DFT-LDA run on BiSbSeTe2 in R3m, No. 160 finished: unit cell volume (hexagonal axes, Z = 3) = 445.3 Å³
r2SCAN+rVV10 run on Sn3VSe3Te5 in P3m1, No. 156 finished: unit cell volume = 332.9 Å³, number of formula units Z = 1